Calculated properties

Formula, Space group, Method, Remark, Net moment [μB/formula unit]
HfCuGe, "I4/mmm, no. 139", DFT (r2SCAN), -, 0.00
NaCuIn2Te4, "I-42m, no. 121", DFT (r2SCAN), -, 0.00
Ca3AlAs3, Pnma, hybrid DFT (HSE06), -, 0.00
FeNiB, "Ima2, no. 46", optB86b-vdW, -, 2.05
tetragonal spinel Mn2TiO4, -, r²SCAN+U, -, 0.00
Sr2Na2NiO2Se2, I4/mmm, DFT (PBEsol), another spin order may be lower, 0.89
Na7NbSiSe8, "P1, no. 1", hybrid DFT (HSE06), -, 0.00
Ca23Ge4AsO32, "P1, no. 1", DFT (r2SCAN), the magnetic order is undecided, 1.00
V3S5Se, "P3m1, no. 156", DFT (LDA), another spin order may be lower, 1.37
Tl2SrSe2, "R-3m, no. 166", DFT (r2SCAN), -, 0.00
ScHfMo3C5, "P6_3mc, no. 186", DFT (r2SCAN), -, 0.00
Fr2LiPuI6, "Fm-3m, no. 225", r²SCAN+U, -, 5.0
LiSrH2Cl, "P4mm, no. 99", DFT (r2SCAN), -, 0.00
LiBeSb, "R3m, no. 160", r²SCAN+rVV10, -, 0.00
VSnS2Se2, "P-3m1, no. 164", hybrid DFT (HSE06), another spin order may be lower, 1.00
Nb6Mo5Fe, "Immm, no. 71", DFT (r2SCAN), -, 0.00
NbIrGe, "Pnma, no. 62", DFT (r2SCAN), -, 0.00
V2PdPt3, "Pmm2, no. 25", DFT (r2SCAN), -, 0.00
Sc2ReSi2, C2/m, DFT (r2SCAN), -, 0.00
TiBe8Si7As4P12, "P1, no. 1", hybrid DFT (HSE06), -, 0.00
Ba3Ru2SnO9, Cmmm, DFT (PBEsol), another spin order may be lower, 4.11
ZrMoN, "P4/nmm, no. 129", r²SCAN+rVV10, -, 0.00
ScPuBr5, "P2_1/m, no. 11", r²SCAN+rVV10, -, 6.00
Fe2IrRh3Pt3, "Cm, no. 8", mBEEF, not the ground state, 7.89